Computed values

Task: estimate the r2SCAN+U result for FeSnF6 (C2/m).
Answer: θCW -26 K

Task: estimate the MACE-MPA-0 (machine-learned potential) result for hexagonal Mo6As5P (P-62m).
Answer: volume 16 Å^3/atom

Task: estimate the HSE12s result for a (11-20) slab of rhombohedral BaMgPdAl (R3m) (6.7 Å film).
Answer: theoretical Eg 0.0 eV

Task: estimate the dielectric-dependent PBE0 result for amorphous Hf0.6Be0.4O1.6 on 4H-SiC (remark: a learned potential made the glass).
Answer: theoretical Eg (insulator) 6.321 eV

Q: What does r2SCAN meta-GGA give for rhombohedral Y8As3PS3 (R-3m)?
A: The centre of gravity of the occupied P 3p states with respect to the Fermi energy is -3.37 eV, the occupation n_3p per S atom is 4.7 and the centre of gravity of the occupied S 3p states with respect to the Fermi energy is -5.20 eV.

Task: estimate the r2SCAN meta-GGA result for tetragonal SrNiZnGe2 (I-4m2).
Answer: average Bader volume per Sr atom 17.9 Å3, average Bader volume per Ni atom 16.0 Å3, average Bader volume per Zn atom 15.0 Å3 and average Bader volume per Ge atom 22.0 Å3

Q: What does r2SCAN meta-GGA give for a (100) slab of orthorhombic Zr3N (Cmme) (Zr3N-terminated, with Zr3N beneath)?
A: The outward relaxation of surface Zr atoms relative to the slab center is -0.09 angstrom and the outward relaxation of surface N atoms relative to the slab center is 0.08 angstrom.

Task: estimate the r2SCAN+U result for a (101) slab of triclinic Ca7BeMn8Te8O48 (P1) (remark: may be polar).
Answer: surface energy γ 1.1 J/m^2

Task: estimate the HISS+SOC result for orthorhombic Ag2MgGeS2Se2 (Fmm2).
Answer: theoretical direct band gap 1.842 eV

Task: estimate the r2SCAN shifted to the HSE06 gap with spin–orbit coupling result for antifluorite lithium polonide.
Answer: α_dir(589 nm) 1.7 per μm and maximum theoretical PV efficiency for a 0.5-micrometer-thick absorber (direct absorption only) 21.0 %

Task: estimate the r2SCAN with HSE06 band edges result for Zr on Sc's site in BaSc2Si3O10 (P21/m) (in the growth that favours it most).
Answer: formation energy with the Fermi level at midgap -0.52 eV

Q: What does r2SCAN with spin–orbit coupling give for monoclinic Tl2Mn2VSe4 (C2/m)?
A: The orbital moment of V with magnetisation in the [0.09 0 1] direction is -0.026 μ_B and the m_orb(V) for M ∥ b is -0.027 μ_B.

Task: estimate the r2SCAN+rVV10 result for NH4La(C2O4)2 (P21/c).
Answer: electron DOS mass mde 6.3 m₀, conduction band effective density of states Nc at room temperature 4e+20 per cm³, energy of the next conduction band above the lowest one 0.00 eV, effective mass (holes) 5.7 m₀, valence band DOS mass 8.5 m₀ and hole effective density of states (Nv) at room temperature 6.2e+20 per cm³

Task: estimate the HSE06 hybrid DFT result for YMnGeO5 (P-1).
Answer: max. abs. magnetic moment per Mn atom (within atomic spheres) 3.29 μ_B

Q: What does r2SCAN meta-GGA give for tetragonal ordered Ba0.5Sr0.5IrN (P-4m2)?
A: The abs. cross section per particle volume (small sphere in water, 400–700 nm) is 27 μm²/μm³ and the abs. cross section per particle volume (small sphere in water, 700–1350 nm) is 5.3 μm²/μm³.

Q: What does r2SCAN meta-GGA give for monoclinic Li3Ti4O8 (Cm) (remark: the magnetic order is undecided)?
A: The magnetization M is 0.0 μB/atom.

Task: estimate the r2SCAN meta-GGA result for rhombohedral LiCa2AgBr6 (R3) (+4.5% uniaxial strain along [1-100]).
Answer: wavenumber of the lowest-lying optical phonon at the Brillouin zone centre (negative if imaginary) 39.89 cm-1

Q: What does r2SCAN meta-GGA give for B19 MoRh (Pmma) (at 600 K) (remark: metallic, and in good metals electrons carry most of the heat; the lattice part leaves out scattering by electrons, so may be too high)?
A: The lattice thermal conductivity along the a axis is 10 W m-1 K-1, the lattice thermal conductivity along the b axis is 15 W m-1 K-1 and the LTC along the c-axis is 6.3 W m-1 K-1.

Q: What does r2SCAN meta-GGA give for tetragonal CaLaS2 (P4/mmm)?
A: The La quadrupolar coupling constant CQ (absolute value) is 6.46 MHz and the highest nuclear quadrupole resonance frequency of lanthanum is 1.38 MHz.

Task: estimate the r2SCAN meta-GGA result for tetragonal La2YIr4Ge3 (P-4m2).
Answer: mean atoms-in-molecules (AIM) charge on La 1.61 e, mean atoms-in-molecules (AIM) charge on Y 1.57 e, mean atoms-in-molecules (AIM) charge on Ir -1.21 e and mean atoms-in-molecules (AIM) charge on Ge 0.01 e

Q: What does DFT (PBEsol) give for In3Ga5As8 (P3m1) (remark: without LO-TO splitting)?
A: The maximum zone-center phonon frequency (no LO-TO splitting) is 260 cm-1.

Q: What does r2SCAN+U give for trigonal CaMgCoF6 (P-31c)?
A: The E_hull is 26 meV atom⁻¹ and the density ρ is 3.43 g cm⁻³.

Q: What does r2SCAN meta-GGA give for orthorhombic RhGeTe (Pbca)?
A: The Vzz at the Te nucleus is 6.60 ×10²¹ V/m² and the tellurium electric field gradient (EFG) asymmetry parameter is 0.78.

Task: estimate the r2SCAN+rVV10 result for Na3Bi2ScSe6 (C2/m).
Answer: electron band mass 0.49 m₀